LaAgPb, (11-20)-oriented slab, about 7 Å thick, with Mg for the outermost Ag
functional: PBEsol
density of states within about 0.2 eV of the Fermi level: 0.657 states/eV per atom

YZrAs2 in R-3m
functional: HSE06
density of states within about 0.2 eV of the Fermi level: 0.364 states/eV per atom
mean Fermi velocity: 6.769 10⁵ m/s

MgMoF6 in Fm-3m
functional: LDA
density of states within about 0.2 eV of the Fermi level: 0.860 states/eV per atom
spin polarisation near the Fermi level: 100 %
largest spin moment on one atom: 1.056 μB

In2BNP2 in Cm, on the lattice of Ga2BNP2
functional: PBEsol
density of states within about 0.2 eV of the Fermi level: 0.064 states/eV per atom

HfSi in Pnma, on the lattice of TiSi
functional: LDA
density of states within about 0.2 eV of the Fermi level: 0.195 states/eV per atom

Ta2CoCu in I4/mmm
functional: LDA
density of states within about 0.2 eV of the Fermi level: 0.865 states/eV per atom

PtCo3 in Imm2
functional: MS-B86bl
density of states within about 0.2 eV of the Fermi level: 0.803 states/eV per atom
mean Fermi velocity: 3.695 10⁵ m/s
spin polarisation near the Fermi level: -61.35 %
largest spin moment on one atom: 1.897 μB

MnNbAl in P63/mmc
functional: HSE06
remark: doubtful
density of states within about 0.2 eV of the Fermi level: 0.490 states/eV per atom

A15 Mo3Sn in Pm-3n, +0.8% biaxial strain in the (110) plane
functional: r2SCAN+SOC
density of states within about 0.2 eV of the Fermi level: 0.571 states/eV per atom
energy relative to the unstrained cell: 2.598 meV/atom
mean in-plane stress, positive in tension: 3.103 GPa

TiAu2 in I4/mmm, +1.2% biaxial strain in the (100) plane
functional: PBEsol
density of states within about 0.2 eV of the Fermi level: 0.606 states/eV per atom
mean Fermi velocity: 2.187 10⁵ m/s
spin polarisation near the Fermi level: 28.44 %
largest spin moment on one atom: 0.269 μB
energy relative to the unstrained cell: 1.184 meV/atom
mean in-plane stress, positive in tension: 0.991 GPa

FeGa in P6/mmm
functional: r2SCAN+rVV10
density of states within about 0.2 eV of the Fermi level: 0.441 states/eV per atom
spin polarisation near the Fermi level: -36.38 %
largest spin moment on one atom: 2.240 μB

UAsS in P4/nmm, (100) surface plane, 7.6 Å film
functional: r²SCAN
density of states within about 0.2 eV of the Fermi level: 0.698 states/eV per atom
spin polarisation near the Fermi level: 46.45 %
largest spin moment on one atom: 2.387 μB

BaPdCuGa in R3m, +3% biaxial strain in the (0001) plane, other dimensions held
functional: TM
remark: doubtful: the cell isn't fully relaxed
density of states within about 0.2 eV of the Fermi level: 0.628 states/eV per atom
mean Fermi velocity: 4.900 10⁵ m/s
energy relative to the unstrained cell: 19.66 meV/atom
mean in-plane stress, positive in tension: 4.828 GPa

Sr2Fe2OSe2F2 in I4/mmm, at 8 GPa
functional: r²SCAN
remark: doubtful: two programs disagree under PBEsol
density of states within about 0.2 eV of the Fermi level: 0.227 states/eV per atom
spin polarisation near the Fermi level: -97.66 %

TaRuNi4 in F-43m
functional: AM05
density of states within about 0.2 eV of the Fermi level: 1.196 states/eV per atom
spin polarisation near the Fermi level: -1.84 %
largest spin moment on one atom: 0.267 μB

CaGa2Al2 in P4/nmm
functional: HSE06
density of states within about 0.2 eV of the Fermi level: 0.179 states/eV per atom

RhMgIn3 in Pm-3m
functional: AM05
density of states within about 0.2 eV of the Fermi level: 0.482 states/eV per atom

WC-type ZrTe, +2.4% uniaxial strain along [11-20]
functional: LAK
density of states within about 0.2 eV of the Fermi level: 0.134 states/eV per atom

Pt2Al3 in I4/mmm
functional: AM05+SOC
density of states within about 0.2 eV of the Fermi level: 0.254 states/eV per atom

Ti2PtAl5 in Cmmm
functional: MS2
density of states within about 0.2 eV of the Fermi level: 0.376 states/eV per atom

Ca2LaPt2PdGa3 in Amm2
functional: HSE06
density of states within about 0.2 eV of the Fermi level: 0.437 states/eV per atom

In3NPAs in P3m1, at 4 GPa
functional: LDA
density of states within about 0.2 eV of the Fermi level: 0.116 states/eV per atom

MgZrNi4 in F-43m
functional: revTPSS
density of states within about 0.2 eV of the Fermi level: 0.601 states/eV per atom

MnCo2 in Cmcm, (001) surface plane, 3.9 Å film
functional: HSE06
density of states within about 0.2 eV of the Fermi level: 0.261 states/eV per atom
spin polarisation near the Fermi level: -17.70 %
largest spin moment on one atom: 3.740 μB